{"compound": "PtSc2Si", "space_group": "P21/m", "method": "r2SCAN meta-GGA", "energy above hull [meV/atom]": 5, "cohesive energy [eV/atom]": 5.70, "states at Fermi level [per eV per atom]": 0.18, "unenhanced Sommerfeld coefficient [mJ/(mol K²)]": 1.68, "density [g/cm³]": 6.93, "formation energy with spin-orbit coupling [eV/atom]": -1.093}